| Formula | Space group | Method | Result |
|---|---|---|---|
| tetragonal LaYO2Te | I4mm | r2SCAN meta-GGA | phonon cutoff frequency 557 1/cm; highest LO phonon frequency at Γ 543 1/cm; mean vibrational frequency 235 1/cm; Debye temperature from the first moment of the phonon density of states 450 K; largest gap in the phonon spectrum 63 1/cm; zero-point vibrational energy (ZPVE) 43.7 meV per atom |
| triclinic PdSeBr2 | P-1 | r2SCAN+rVV10 | effective mass of holes at an angle of 17° to [11−1] 0.53 m0; effective mass of holes at an angle of 13° to [011] 3.5 m0; effective mass of holes at an angle of 23° to [1−11] 5.7 m0 |